P4/nmm LaCuOSe(100) on Pnma LaAsTe(001) was studied in r²SCAN+rVV10 with HSE06 band edges, where its E$_v$(LaCuOSe) - E$_v$(LaAsTe) equals -0.88 eV and its E$_c$(LaCuOSe) - E$_c$(LaAsTe) equals 1.29 eV. RbSmSe$_2$ (10$\bar{1}$4)/TiO$_2$ (100) [P4$_2$/mnm] was studied in r²SCAN+rVV10 with HSE06 band edges (remark: 4f levels left out), where its E$_v$(RbSmSe$_2$) - E$_v$(TiO$_2$) equals 2.19 eV and its E$_c$(RbSmSe$_2$) - E$_c$(TiO$_2$) equals 1.33 eV. Al$_4$C$_3$ (0001)/Bi$_2$O$_2$Te (112) was studied in r²SCAN+rVV10 with HSE06 band edges, where its E$_v$(Al$_4$C$_3$) - E$_v$(Bi$_2$O$_2$Te) equals -0.38 eV. F-43m ZnTe(110) on Fm-3m RaF2(110) was studied in r²SCAN+rVV10 with HSE06 band edges, where its E$_v$(ZnTe) - E$_v$(RaF$_2$) equals 4.28 eV and its E$_c$(ZnTe) - E$_c$(RaF$_2$) equals -1.49 eV. Within r²SCAN+rVV10 with HSE06 band edges, ScAl$_3$N$_4$ (010) [wurtzite (11-20)]/LaInO$_3$ (110) is found to have an E$_v$(ScAl$_3$N$_4$) - E$_v$(LaInO$_3$) of 1.06 eV and an E$_c$(ScAl$_3$N$_4$) - E$_c$(LaInO$_3$) of 1.75 eV. Within r²SCAN+rVV10 with HSE06 band edges, P212121 GeF2(101) on P63/mmc LiNbO2(0001) is found to have an E$_v$(GeF$_2$) - E$_v$(LiNbO$_2$) of -3.50 eV and an E$_c$(GeF$_2$) - E$_c$(LiNbO$_2$) of -0.715 eV. Within r²SCAN+rVV10 with HSE06 band edges, In$_4$Te$_3$ (010)/PbSe (100) is found to have an E$_v$(In$_4$Te$_3$) - E$_v$(PbSe) of 0.242 eV. LaSeF (0001)/YSF (0001), lattice match 3 was studied in r²SCAN+rVV10 with HSE06 band edges, where its E$_v$(LaSeF) - E$_v$(YSF) equals -0.205 eV and its E$_c$(LaSeF) - E$_c$(YSF) equals -1.29 eV. Within r²SCAN+rVV10 with HSE06 band edges, Fd-3m Si(100) on F-43m CdSe(100) is found to have an E$_v$(Si) - E$_v$(CdSe) of 0.73 eV and an E$_c$(Si) - E$_c$(CdSe) of 0.45 eV. Experiment gives the interface of Si with CdSe a valence band offset of 1.2 eV (in size) and a conduction band offset of 0.57 eV (in size, amorphous Si on cleaved CdSe, staggered gaps, photoemission). Within r²SCAN+rVV10 with HSE06 band edges, hexagonal MoS$_2$ (0001)/BaCu$_2$Se$_2$ (100) is found to have an E$_v$(MoS$_2$) - E$_v$(BaCu$_2$Se$_2$) of -0.31 eV and an E$_c$(MoS$_2$) - E$_c$(BaCu$_2$Se$_2$) of -0.55 eV. Within r²SCAN+rVV10 with HSE06 band edges, tetragonal TeO₂ (110)/monoclinic PrCuS₂ (001) (remark: 4f levels left out) is found to have an E$_v$(TeO$_2$) - E$_v$(PrCuS$_2$) of -1.31 eV and an E$_c$(TeO$_2$) - E$_c$(PrCuS$_2$) of 0.76 eV. P4/nmm AgLaOS(001) on R-3m MgCN2(01-12) was studied in r²SCAN+rVV10 with HSE06 band edges, where its E$_v$(AgLaOS) - E$_v$(MgCN$_2$) equals 1.08 eV and its E$_c$(AgLaOS) - E$_c$(MgCN$_2$) equals -1.55 eV.